Computed values

With rev-vdW-DF2, we obtain for a sheet of Pt2SSe2Te [P21] (2 layers) (remark: doubtful) a surface ionization energy of 5.71 eV.
Calculations on the (001) surface of SiO2 [Cc] (ending in half a plane of O over Si, O and O, from the bulk band edges) with HSE yield a surface ionization energy of 11.45 eV. Experiment gives SiO2 (amorphous) a surface ionisation energy of 9.4 eV.
Calculations on the (100) face of tungsten dinitride (WN₂) [No. 227] (top layer half a layer of N, then W, from the bulk band edges) with r²SCAN yield a surface ionization energy of 6.16 eV.
With TASK, we obtain for a (112̄0)-oriented AlZnAsSe surface [No. 160] (thickness t = 4.0 Å) a surface ionization energy of 6.11 eV.
Calculations on a (112̄0)-oriented Ag₂SrTe₂ surface [No. 164] (thickness t = 6.9 Å) with r2SCAN+rVV10 yield a surface ionization energy of 4.48 eV.
Calculations on the (310) surface of AgNbO(SeO3)2 [Cmcm] (ending in OSe (out of O2Se) over 2 O, half a plane of Ag, Se, 2 O, O (out of O2Se) and Nb2O2, from the bulk band edges) with HSE yield a surface ionization energy of 6.25 eV.
Calculations on the (110) surface of CaWO4 [I41/amd] (ending in 2 O over CaW, from the bulk band edges) with r²SCAN yield a surface ionization energy of 8.24 eV.
With r2SCAN+D4, we obtain for a sheet of ZnSr₂O₂I₂ [No. 139] (3-layer) a surface ionization energy of 5.45 eV.
Calculations on the (101̄1) face of manganese phosphorus triselenide (MnPSe₃) [No. 148] (top layer P, then Se, from the bulk band edges) with r2SCAN+rVV10 yield a surface ionization energy of 5.83 eV.
Calculations on a (145̄0)-oriented MoBi₆O₁₂ surface [No. 148] with r²SCAN yield a surface ionization energy of 4.78 eV.
With r²SCAN, we obtain for a (201)-oriented beta-zirconium oxide phosphate surface (top layer O (out of ZrO), then 2 O, OP, Zr (out of ZrO) and O, from the bulk band edges) a surface ionization energy of 8.58 eV.
Calculations on a (010)-oriented SnSiO₃ surface [No. 13] (top layer Sn₂O₂ (out of Sn₂O₆), then 4 O (out of Sn₂O₆) and 2 Si, from the bulk band edges) with r²SCAN yield a surface ionization energy of 5.90 eV.
With DFT-LDA, we obtain for a sheet of WSTe (bilayer, one layer rotated by 180°, S directly above W) (remark: doubtful) an ionization potential of 3.35 eV.
Calculations on a (001)-oriented γ-copper pyrovanadate surface (top layer half a layer of Cu, then O, 2 O and V, from the bulk band edges) with HSE yield a surface ionization energy of 7.91 eV.
With r²SCAN, we obtain for the (11-1) surface of Cs3NpO4(OH)2·3H2O [C2/c] (ending in H over 2 Cs, CsO2, O, OH, 2 H, O3H, H, H and O2H, from the bulk band edges) a surface ionization energy of 4.94 eV.
Calculations on a (11̄1)-oriented Zr₃As₄O₂₀ surface [No. 2] (top layer O, then 2 O (out of 3 O), O (out of 3 O) and As, from the bulk band edges) with HSE yield a surface ionization energy of 9.27 eV.
With r²SCAN, we obtain for the (100) face of lead titanate (PbTiO₃) [No. 11] (top layer Pb, then O, from the bulk band edges) a surface ionization energy of 5.29 eV. In the lab, PbTiO3 (P4mm) shows a surface ionisation energy of 6.9 eV (valence band maximum relative to vacuum).
With r²SCAN, we obtain for a (111̄)-oriented RbSbO₂ surface [No. 15] (top layer O, then Sb, from the bulk band edges) a surface ionization energy of 5.13 eV.
With HSE, we obtain for the (110) surface of ZnBe3Se4 [P-43m] (ending in Se over 2 Be, from the bulk band edges) a surface ionization energy of 6.46 eV.
Calculations on a (110)-oriented TaCa₂N₃ surface [No. 36] (top layer N, then CaTaN, from the bulk band edges) with HSE yield a surface ionization energy of 4.50 eV.
Calculations on a (101̄0)-oriented AgLuTe₂ surface [No. 164] (thickness t = 11.1 Å) with HSE12s yield a surface ionization energy of 5.57 eV.
Calculations on a (001)-oriented RhPtCa₂O₆ surface [No. 12] (top layer O, then Pt, from the bulk band edges) with HSE yield a surface ionization energy of 7.61 eV.
Calculations on a (001)-oriented IrSr₃LiO₆ surface [No. 15] (top layer Sr, then O, from the bulk band edges) with r²SCAN yield a surface ionization energy of 2.58 eV.
Calculations on a (010)-oriented GaInS₃ surface [No. 36] (top layer S, then S and Ga, from the bulk band edges) with r2SCAN+rVV10 yield a surface ionization energy of 6.97 eV.
Calculations on the (101) face of tricalcium aluminate (Ca₃Al₂O₆) [No. 139] (thickness t = 3.6 Å) with HSE yield a surface ionization energy of 6.47 eV.
With HSE, we obtain for the (001) surface of Ag3PO4 [C2/c] (ending in half a plane of Ag over Ag and O, from the bulk band edges) a surface ionization energy of 6.09 eV.
Calculations on a sheet of Sn₃GeSSe₇ [No. 8] (1 layer thick) with rVV10 (remark: doubtful) yield a surface ionization energy of 6.02 eV.
Calculations on a (010)-oriented C₂₆H₃₆Cd₂N₂S₆ surface [No. 2] (top layer 2 H, then H, from the bulk band edges) with r2SCAN+rVV10 yield a surface ionization energy of 4.35 eV.
Calculations on the (100) surface of Rb2ZrMo3O12 [C2/c] (ending in O over O and Rb, from the bulk band edges) with r²SCAN yield a surface ionization energy of 7.37 eV.
With r²SCAN, we obtain for a (100)-oriented olivine-type Ca₂SiSe₄ surface a surface ionization energy of 5.75 eV.
Calculations on a (010)-oriented Ge₂Si₅C surface [No. 8] (thickness t = 7.3 Å) with HSE yield a surface ionization energy of 5.06 eV.
Calculations on a (100)-oriented VMnLiF₆ surface [No. 102] (top layer 3 F, then LiMnV, from the bulk band edges) with r2SCAN+U yield a surface ionization energy of 6.63 eV.